First-principles data

Calculations on Ag1 Pt5 Si1 (P4/mmm, no. 123) with r2SCAN meta-GGA yield a Δ_SC of 0.052 meV, a superconducting London penetration depth of 39 nm, a coherence length of 1600 nm, a Sommerfeld constant γ including the electron-phonon factor (1 + λ) of 17 mJ/(K² mol of formula units), a density of states at the Fermi level for both spins of 0.70 per eV per atom and a plasma energy ħω_p of 6.1 eV.

Calculations on Sr2Pd3P3 (Immm) with r2SCAN meta-GGA yield a Δ_SC of 0.028 meV, a superconducting London penetration depth of 74 nm, a coherence length of 2900 nm, a Sommerfeld constant γ including the electron-phonon factor (1 + λ) of 6.6 mJ/(K² mol of formula units), a density of states at the Fermi level for both spins of 0.25 per eV per atom and a plasma energy ħω_p of 3.1 eV.

Calculations on Pd3 Te4 (Fd-3m, no. 227) with r2SCAN meta-GGA yield a Δ_SC of 0.059 meV, a superconducting London penetration depth of 65 nm, a coherence length of 1100 nm, a Sommerfeld constant γ including the electron-phonon factor (1 + λ) of 14 mJ/(K² mol of formula units), a density of states at the Fermi level for both spins of 0.60 per eV per atom and a plasma energy ħω_p of 3.6 eV.

Calculations on N3 Y1 Zr2 (I4/mmm, no. 139) with r2SCAN meta-GGA yield a Δ_SC of 1.3 meV, a spread in the pairing gap Δ of 38 %, a superconducting London penetration depth of 41 nm, a coherence length of 85 nm, a Sommerfeld constant γ including the electron-phonon factor (1 + λ) of 6.0 mJ/(K² mol of formula units) and a density of states at the Fermi level for both spins of 0.25 per eV per atom.

With r2SCAN meta-GGA, we obtain for NiAs-type IrSb a Δ_SC of 0.67 meV, a spread in the pairing gap Δ of 49 %, a superconducting London penetration depth of 40 nm, a coherence length of 140 nm, a Sommerfeld constant γ including the electron-phonon factor (1 + λ) of 3.9 mJ/(K² mol of formula units) and a density of states at the Fermi level for both spins of 0.44 per eV per atom.